DFT results

crystal; space group; method; result
Mg3LaAs3; R3m; r2SCAN with spin-orbit coupling; "VBM spin splitting (r2SCAN) 0.000 meV; α_R (VBM, r2SCAN) 0.00 eV Å; r2SCAN spin splitting at the conduction band minimum 0.000 meV; r2SCAN Rashba coefficient α_R at the CBM 0.05 eV Å; r2SCAN VBM valley splitting 0.000 meV"
CdTlI3; R3c; r2SCAN with spin-orbit coupling; "VBM spin splitting (r2SCAN) 216 meV; r2SCAN spin splitting at the conduction band minimum 0.000 meV; r2SCAN Rashba coefficient α_R at the CBM 0.01 eV Å; r2SCAN VBM valley splitting 216 meV"
AgBa2LiH6; P4/mmm; r2SCAN with spin-orbit coupling; "VBM spin splitting (r2SCAN) 0.000 meV; α_R (VBM, r2SCAN) 0.00 eV Å; r2SCAN spin splitting at the conduction band minimum 0.000 meV; r2SCAN Rashba coefficient α_R at the CBM 0.00 eV Å; r2SCAN VBM valley splitting 0.000 meV"
LaBi3S6; Pmn21; r2SCAN with spin-orbit coupling; "VBM spin splitting (r2SCAN) 2 meV; r2SCAN spin splitting at the conduction band minimum 16 meV; r2SCAN VBM valley splitting 0.000 meV"
PbBa2O3; P2; r2SCAN with spin-orbit coupling; "VBM spin splitting (r2SCAN) 56 meV; α_R (VBM, r2SCAN) 0.53 eV Å; uniaxial share of the spin texture around the valence band maximum, calculated with r2SCAN 95 %; r²SCAN-calculated overall uniaxial share of spin polarisation at the valence band edge 95 %; r2SCAN spin splitting at the conduction band minimum 112 meV"
PbTlSeF; R3m; r2SCAN with spin-orbit coupling; "VBM spin splitting (r2SCAN) 68 meV; α_R (VBM, r2SCAN) 1.00 eV Å; uniaxial share of the spin texture around the valence band maximum, calculated with r2SCAN 50 %; r2SCAN spin splitting at the conduction band minimum 5 meV; r2SCAN Rashba coefficient α_R at the CBM 0.26 eV Å"
ZnSrSiTe4; I222; r2SCAN with spin-orbit coupling; "VBM spin splitting (r2SCAN) 0.000 meV; α_R (VBM, r2SCAN) 0.07 eV Å; uniaxial share of the spin texture around the valence band maximum, calculated with r2SCAN 59 %; r²SCAN-calculated overall uniaxial share of spin polarisation at the valence band edge 59 %; r2SCAN spin splitting at the conduction band minimum 3 meV"
Zn2HgF6; P-31m; r2SCAN with spin-orbit coupling; "VBM spin splitting (r2SCAN) 0.000 meV; α_R (VBM, r2SCAN) 0.00 eV Å; r2SCAN spin splitting at the conduction band minimum 0.000 meV; r2SCAN Rashba coefficient α_R at the CBM 0.00 eV Å; r2SCAN VBM valley splitting 0.000 meV"
Cu3Rb3As2; R-3m; r2SCAN with spin-orbit coupling; "VBM spin splitting (r2SCAN) 0.000 meV; α_R (VBM, r2SCAN) 0.00 eV Å; r2SCAN spin splitting at the conduction band minimum 0.000 meV; r2SCAN Rashba coefficient α_R at the CBM 0.00 eV Å; r2SCAN VBM valley splitting 0.000 meV"
BaAl2Te4; P4/nbm; r2SCAN with spin-orbit coupling; "VBM spin splitting (r2SCAN) 0.000 meV; α_R (VBM, r2SCAN) 0.00 eV Å; r2SCAN spin splitting at the conduction band minimum 0.000 meV; r2SCAN Rashba coefficient α_R at the CBM 0.00 eV Å; r2SCAN VBM valley splitting 0.000 meV"
TlGeI2Cl; Cmc2_1; r2SCAN with spin-orbit coupling; "VBM spin splitting (r2SCAN) 38 meV; r2SCAN spin splitting at the conduction band minimum 8 meV; r2SCAN Rashba coefficient α_R at the CBM 0.29 eV Å; single-axis share of the spin texture at the conduction band minimum in r²SCAN 61 %; r2SCAN overall share of conduction-band-edge spins along a single axis 54 %"
Zn2Sb3I; C2/c; r2SCAN with spin-orbit coupling; "VBM spin splitting (r2SCAN) 0.000 meV; α_R (VBM, r2SCAN) 0.00 eV Å; r2SCAN spin splitting at the conduction band minimum 0.000 meV; r2SCAN Rashba coefficient α_R at the CBM 0.00 eV Å; r2SCAN VBM valley splitting 0.000 meV"
InRb2SbO3; R3m; r2SCAN with spin-orbit coupling; "VBM spin splitting (r2SCAN) 2 meV; α_R (VBM, r2SCAN) 0.14 eV Å; uniaxial share of the spin texture around the valence band maximum, calculated with r2SCAN 50 %; r²SCAN-calculated overall uniaxial share of spin polarisation at the valence band edge 50 %; r2SCAN spin splitting at the conduction band minimum 1 meV"
K2AgSb; R3m; r2SCAN with spin-orbit coupling; "VBM spin splitting (r2SCAN) 0.000 meV; α_R (VBM, r2SCAN) 0.01 eV Å; r2SCAN spin splitting at the conduction band minimum 0.000 meV; r2SCAN Rashba coefficient α_R at the CBM 0.08 eV Å; single-axis share of the spin texture at the conduction band minimum in r²SCAN 50 %"
SrI2; Pbcn; r2SCAN with spin-orbit coupling; "VBM spin splitting (r2SCAN) 0.000 meV; α_R (VBM, r2SCAN) 0.00 eV Å; r2SCAN spin splitting at the conduction band minimum 0.000 meV; r2SCAN Rashba coefficient α_R at the CBM 0.00 eV Å; r2SCAN VBM valley splitting 0.000 meV"
PbBa3S4; I4/mmm; r2SCAN with spin-orbit coupling; "VBM spin splitting (r2SCAN) 0.000 meV; α_R (VBM, r2SCAN) 0.00 eV Å; r2SCAN spin splitting at the conduction band minimum 0.000 meV; r2SCAN Rashba coefficient α_R at the CBM 0.00 eV Å; r2SCAN VBM valley splitting 0.000 meV"
Bi2Te3; R3m; r2SCAN with spin-orbit coupling; "VBM spin splitting (r2SCAN) 41 meV; r2SCAN spin splitting at the conduction band minimum 0.000 meV; r2SCAN Rashba coefficient α_R at the CBM 0.03 eV Å; r2SCAN VBM valley splitting 0.000 meV"
ordered Y2GeBr0.5Cl1.5; R3m; r2SCAN with spin-orbit coupling; "VBM spin splitting (r2SCAN) 0.000 meV; α_R (VBM, r2SCAN) 0.00 eV Å; r2SCAN spin splitting at the conduction band minimum 0.000 meV; r2SCAN Rashba coefficient α_R at the CBM 0.02 eV Å; r2SCAN VBM valley splitting 0.000 meV"